First-principles data

| Crystal | Symmetry | Functional | Result |
|---|---|---|---|
| Cs2YLuS4 | P-3m1 | r2SCAN | volume of the conventional unit cell 227.4 Å³; number of atoms in the cell 8 |
| TaNb2Si3C6 | P3m1 | PET-MAD-S 1.6 (machine-learned potential) | unit-cell volume 146.9 Å³; number of formula units Z 1 |
| GdAuZn2 | Cmcm | r2SCAN | volume of the conventional unit cell (Z = 4) 304.8 Å³ |
| rock-salt TlBr | Fm-3m | PBEsol | volume of the conventional unit cell (Z = 4) 282.9 Å³; volume per atom 35.37 Å³ |